CdMn2(P2O7)2 (P-1) was studied in r²SCAN+U, where its Neel temperature equals 12 K, its mean field temperature equals 16 K, its Curie Weiss temperature equals 3.1 K, its magnon bandwidth equals 3.0 meV, its fastest magnon speed equals 0.77 km/s and its slowest magnon speed equals 0.41 km/s.
GeSb2Se4 (R3m) was studied in r²SCAN+rVV10, where its barrier to sliding equals 2.93 meV/Å² and its barrier to sliding, at the harder gap if there are two equals 2.93 meV/Å².
As42Sb6Se52 glass was studied in r²SCAN+rVV10 (remark: a learned potential made the glass; its conductivities tend to be high), where its Cahill-Pohl minimum thermal conductivity at 300 K equals 0.26 W/(m K), its Cahill-Pohl minimum thermal conductivity at high temperature equals 0.27 W/(m K), its longitudinal speed of sound equals 2.19 km/s and its transverse speed of sound equals 1.17 km/s.
Na2CdGe2S6 (Cc) was studied in r²SCANh, where its formation energy equals -0.84 eV/atom.
Within r2SCAN meta-GGA, YNiZn (P-62m) is found to have a volume of 17.6 Å³/atom.
Within HSE06 hybrid DFT, the H_i defect in Li8N2Se (I41md) is found to have a transition level above valence band (+1/-1) of 2.37 eV and a transition level below conduction band (+1/-1) of 0.64 eV.
ordered Hf0.5Zr0.5OSe (Pmm2) (pressure: 10 GPa) was studied in GGA-PBEsol, where its calculated band gap equals 0.57 eV.
Within r2SCAN meta-GGA, CaSiF6·2H2O (P21/c) is found to have a distance to the next valence band of 0.00 eV.
Ti4Pd3Au2 (C2/m) was studied in r2SCAN meta-GGA, where its largest spin moment within a sphere equals 0.75 μB.
Within r2SCAN meta-GGA, ytterbium (P63/mmc) is found to have a colour CIELAB (L*) of 81, a colour CIELAB (a*) of 0.00, a colour CIELAB (b*) of -2 and a colour CIELAB (C*) of 2.
CaY2Bi2 (P4/mbm) was studied in r²SCAN+rVV10, where its resistivity times mean free path along worst axis equals 84.4 ×10⁻¹⁶ Ω m².
ThHf2ZrN4 (R-3m) was studied in r2SCAN meta-GGA, where its bulk modulus equals 237 GPa.